DFT results

According to r²SCAN, Hg3Cd2ZnS3Te3 [Cm, no. 8] has a volume of the unit cell (24 atoms) of 703.3 Å³.

At the DFT-LDA level, NbScP [Pnma, no. 62] shows a cell volume of 194.9 Å³ and a number of formula units Z of 4.

According to r²SCAN, Sn4AuCu3Sr2 [P-4m2, no. 115] has a unit-cell volume (10 atoms) of 228.0 Å³ and a volume per atom of 22.80 Å³.

According to HSE, HfCuRbSe3 [P21/m, no. 11] has a unit-cell volume (Z = 2) of 318.6 Å³ and a volume per atom of 26.55 Å³.

At the MACE-MPA-0 (machine-learned potential) level, Ir2CoMn3Ge6 [Cmmm, no. 65] shows a unit-cell volume (Z = 2) of 373.7 Å³ and a volume per atom of 15.57 Å³.

At the r²SCAN level, TiZr5Sc3 [P-62m, no. 189] shows a volume of the unit cell (9 atoms) of 202.3 Å³.

According to r²SCAN, AlMn6Cr5 [Cmmm, no. 65] has a unit cell volume (24 atoms) of 340.8 Å³.

At the r²SCAN level, CaCoSiN [P4/nmm] shows a unit cell volume of 111.1 Å³ and a number of formula units Z of 2.